BN, K migration by the interstitial mechanism, zinc-blende, charge +1 by CCSD(T) embedded in RPA+ (remark: The program warned of close_contact; this method missed its lab check) → migration barrier (in all three dimensions) 1.47 eV
orthorhombic cadmium diphosphide by HSE06+D3 → formation energy -0.13 eV/atom
15R-zinc sulfide, S vacancy defect (v_S), site 3a: 0 0 0.58 by HSE → transition level above valence band (+2/0) 1.58 eV, transition level below conduction band (+2/0) 1.84 eV, transition level above valence band (0/-1) 3.10 eV, transition level below conduction band (0/-1) 0.32 eV, transition level above valence band (-1/-2) 3.14 eV, transition level below conduction band (-1/-2) 0.28 eV
Ag₂CoLa₈ [#12] by r²SCAN → mean Bader basin volume (La) 29.9 Å³, mean Bader basin volume (Co) 29.7 Å³, mean Bader basin volume (Ag) 33.8 Å³
YAg2Zn3 [P6/mmm], (11-20) surface by r²SCAN → surface energy 1.16 J/m2
anti-CdI2-type Ti2O [P-3m1] by r²SCAN → nearest neighbours (Ti–O) 2.14 Å
Mg2Pt3In2 [R-3m] by r²SCAN → unscreened plasma energy of free electrons 5.32 eV, least unscreened plasma energy over polarisations 2.65 eV, lowest plasmon 12.40 eV, plasmonic quality −ε1/ε2 at 633 nm 0.49, sunlight absorbed by an opaque piece 36 %, daylight through a 10 nm film 28 %
SrMg6In2 [P4/mmm] by r²SCAN → nearest neighbours (In–In) 2.84 Å, nearest neighbours (Mg–In) 2.90 Å, nearest neighbours (Mg–Mg) 3.16 Å, nearest neighbours (Sr–In) 3.63 Å
a-Se-As-Sb-In (29 at.% As, 10 at.% Sb and 9 at.% In, balance Se) by r²SCAN+rVV10 (remark: a learned potential made the glass; this method failed its lab check; its conductivities tend to be low) → Allen-Feldman thermal conductivity (100 K) 0.141 W/(m K), Allen-Feldman thermal conductivity (150 K) 0.150 W/(m K), Allen-Feldman thermal conductivity (200 K) 0.154 W/(m K), Allen-Feldman thermal conductivity (250 K) 0.156 W/(m K), Allen-Feldman thermal conductivity (400 K) 0.158 W/(m K), Allen-Feldman thermal conductivity (500 K) 0.158 W/(m K)
AlO₆ScTe [#163], Sc vacancy defect (v_Sc) by HSE → transition level above valence band (-2/-3) 1.67 eV, transition level below conduction band (-2/-3) 3.62 eV
RuScZnZr [#216] by r²SCAN → unscreened plasma energy of free electrons 4.04 eV, lowest plasmon 14.14 eV, sunlight absorbed by an opaque piece 46 %, daylight through a 10 nm film 24 %, mean interband ε2 from 800 to 2500 nm 31
Fe₈Sn [#139] by r²SCAN+SOC → spin magnetisation 2.16 T